With DFT (r2SCAN), we obtain for ZnAl$_{2}$SiP$_{4}$ (I$\bar{4}$, no. 82) a total spin moment of 0.00 μB per formula unit.
Calculations on Sc$_{2}$PbS (R3m, no. 160) with rev-vdW-DF2 yield a total spin moment of 0.00 μB per formula unit.
Calculations on LiNbO3-type ZnSnO$_{3}$ with hybrid DFT (HSE06) yield a total spin moment of 0.00 μB per formula unit.
With r2SCAN+U, we obtain for K$_{2}$BaFe$_{6}$O$_{11}$ (P4bm, no. 100) a total spin moment of 0.00 μB per formula unit.